First-principles data

* MgCdCo$_{2}$O$_{4}$ (No. 6): DFT (PBEsol) (remark: not the ground state) cell volume V (8 atoms) 100.3 Å³
* platinum: EAM (force field) cell volume V 60.24 Å³, number of atoms in the cell 4